Simulation summary

Task: estimate the PET-OMat-S (machine-learned potential) result for Ag₂S₃Si [C2/c].
Answer: cell volume V 530.7 Å³ and number of atoms in the cell 24